Computed values

With r2SCAN, we obtain for monoclinic ordered Cu2Hg0.6Zn0.4SnS4 (C2) a formation energy per atom of -0.46 eV atom⁻¹.